* TiO2-terminated cubic perovskite-type SrTiO3 (001) covered by Au (001): r2SCAN+rVV10 (remark: this method failed a lab check: a work of adhesion's change between two substrates) work of interfacial separation per unit area 0.92 J/m^2, work of adhesion (capped at twice the metal surface energy) 0.92 J/m^2, equilibrium contact angle 110 °